* cubic Al2FeTi (space group #216): HSE conventional cell volume 209.4 Å³, number of atoms in the cell 16
* orthorhombic CoPu3 (space group #63): r²SCAN volume of the unit cell (Z = 4) 376.2 Å³, volume per atom 23.51 Å³
* Ba2InO (space group Cmcm): rev-vdW-DF2 unit cell volume 457.4 Å³, number of atoms in the cell 16
* monoclinic BBiNi2O10P2 (space group #11): r2SCAN+U conventional cell volume 344.6 Å³, number of atoms in the cell 32
* CrOF2 (space group C2/c): PET-OMat-S (machine-learned potential) volume of the unit cell 205.6 Å³, number of atoms in the cell 16
* hexagonal PRbZn (space group #194): r²SCAN cell volume V (6 atoms) 156.7 Å³
* tetragonal ClFK (space group #139): PBEsol+D3(BJ) cell volume (Z = 4) 246.2 Å³
* Ti3CN2 (space group Immm): r²SCAN cell volume 116.7 Å³, number of formula units Z 2
* tetragonal AgAl2Cu2 (space group #127): r²SCAN unit cell volume 141.7 Å³, number of atoms in the cell 10
* hexagonal CNbSiTi (space group #187): DFT-LDA unit-cell volume 103.6 Å³, number of formula units Z 2
* skutterudite As3Co: r2SCAN-L cell volume V 562.9 Å³, number of atoms in the cell 32, volume per atom 17.59 Å³
* tetragonal Al3As4In (space group #121): r²SCAN (remark: doubtful: two programs disagree under PBEsol) unit cell volume 385.8 Å³, number of formula units Z 2